DFT results

Formula  Space group  Method  Result
Hf2ZnGe4  Cmcm  r²SCAN  Fermi-level DOS projected onto Hf 5d orbitals (per eV per Hf atom) 0.31; Fermi-level DOS projected onto Zn 3d orbitals (per eV per Zn atom) 0.005; Fermi-level DOS projected onto Ge 4s orbitals (per eV per Ge atom) 0.035; Fermi-level DOS projected onto Ge 4p orbitals (per eV per Ge atom) 0.14
V6NiAs  Pm-3  r²SCAN  Fermi-level DOS projected onto V 3d orbitals (per eV per V atom) 0.90; Fermi-level DOS projected onto Ni 3d orbitals (per eV per Ni atom) 0.42; Fermi-level DOS projected onto As 4s orbitals (per eV per As atom) 0.020; Fermi-level DOS projected onto As 4p orbitals (per eV per As atom) 0.13
CaCuGe3  P2/m  r²SCAN  Fermi-level DOS projected onto Ca 3d orbitals (per eV per Ca atom) 0.26; Fermi-level DOS projected onto Cu 3d orbitals (per eV per Cu atom) 0.10; Fermi-level DOS projected onto Ge 4s orbitals (per eV per Ge atom) 0.039; Fermi-level DOS projected onto Ge 4p orbitals (per eV per Ge atom) 0.26
MgZrZn2  P4/mmm  r²SCAN  Fermi-level DOS projected onto Zr 4d orbitals (per eV per Zr atom) 1.04; Fermi-level DOS projected onto Zn 3d orbitals (per eV per Zn atom) 0.012
Zr2Pt2Al  P4/mbm  r²SCAN  Fermi-level DOS projected onto Zr 4d orbitals (per eV per Zr atom) 0.73; Fermi-level DOS projected onto Pt 5d orbitals (per eV per Pt atom) 0.18; Fermi-level DOS projected onto Al 3p orbitals (per eV per Al atom) 0.36
Sc5PSe5  C2/m  r²SCAN  Fermi-level DOS projected onto Sc 3d orbitals (per eV per Sc atom) 0.65; Fermi-level DOS projected onto P 3p orbitals (per eV per P atom) 0.049; Fermi-level DOS projected onto Se 4p orbitals (per eV per Se atom) 0.052
Ag3GaBr2F6  C2/m  r²SCAN  Fermi-level DOS projected onto Ag 4d orbitals (per eV per Ag atom) 0.53; Fermi-level DOS projected onto Ga 4s orbitals (per eV per Ga atom) 0.002; Fermi-level DOS projected onto Ga 4p orbitals (per eV per Ga atom) 0.005; Fermi-level DOS projected onto Br 4p orbitals (per eV per Br atom) 0.86; Fermi-level DOS projected onto F 2p orbitals (per eV per F atom) 0.093
YPd2Zn4  P42/mnm  r²SCAN  Fermi-level DOS projected onto Y 4d orbitals (per eV per Y atom) 0.77; Fermi-level DOS projected onto Pd 4d orbitals (per eV per Pd atom) 0.13; Fermi-level DOS projected onto Zn 3d orbitals (per eV per Zn atom) 0.007
PtZnIn  F-43m  r²SCAN  Fermi-level DOS projected onto Pt 5d orbitals (per eV per Pt atom) 0.23; Fermi-level DOS projected onto Zn 3d orbitals (per eV per Zn atom) 0.009; Fermi-level DOS projected onto In 5s orbitals (per eV per In atom) 0.10; Fermi-level DOS projected onto In 5p orbitals (per eV per In atom) 0.56
Zr3CoRu2  P4/mmm  r²SCAN  Fermi-level DOS projected onto Zr 4d orbitals (per eV per Zr atom) 0.48; Fermi-level DOS projected onto Co 3d orbitals (per eV per Co atom) 0.29; Fermi-level DOS projected onto Ru 4d orbitals (per eV per Ru atom) 0.20
ScRh6Ir  P4/mmm  r²SCAN  Fermi-level DOS projected onto Sc 3d orbitals (per eV per Sc atom) 0.32; Fermi-level DOS projected onto Rh 4d orbitals (per eV per Rh atom) 0.92; Fermi-level DOS projected onto Ir 5d orbitals (per eV per Ir atom) 1.68
TiTcRhSn  F-43m  r²SCAN  Fermi-level DOS projected onto Ti 3d orbitals (per eV per Ti atom) 0.039; Fermi-level DOS projected onto Tc 4d orbitals (per eV per Tc atom) 0.015; Fermi-level DOS projected onto Rh 4d orbitals (per eV per Rh atom) 0.037; Fermi-level DOS projected onto Sn 5s orbitals (per eV per Sn atom) 0.00; Fermi-level DOS projected onto Sn 5p orbitals (per eV per Sn atom) 0.006